DFT results

## (110) antifluorite Li$_2$S surface [Fm-3m], 4.0-Å-thick slab
LDA (VWN) results
computed lowest direct band-gap energy E$_{dir}$: 3.420 eV

## scandium rhenium boride (ScRe$_5$B$_3$) [Fmmm]
r2SCAN results
mass density: 15.70 g/cm³
cohesive energy per atom: 6.97 eV/atom
density of states at the Fermi level: 0.56 per eV per atom